Ag2SiTe2Se in Cmc21
functional: r2SCAN+rVV10
field gradient Vzz (Se): -29.4 ×10²¹ V/m²
field gradient's asymmetry (Se): 0.67

RuMo2Se4 in P-1, Cl on Se's site, site 2i at 0.28 0.79 0.78, in the growth that favours it most
functional: r2SCAN with HSE06 band edges
formation energy with Fermi level at valence band top (charge +1): 0.04 eV
formation energy with Fermi level at valence band top (charge 0): 0.92 eV